Formula	Space group	Method	Remark	Result
tetragonal Ir₄Zn	I4/m, no. 87	DFT-r2SCAN	-	average imaginary part of the interband relative permittivity (800–2500 nm) 77
rhombohedral FeCuC	R3̄m, no. 166	DFT-r2SCAN	the magnetic order is undecided	largest local moment 2.79 μ_B; μ_0M_s 0.88 T; magnitude of the spin polarisation of the Fermi-level density of states 46 %; FM stabilisation energy against the most favourable competing order 0.0 meV per magnetic atom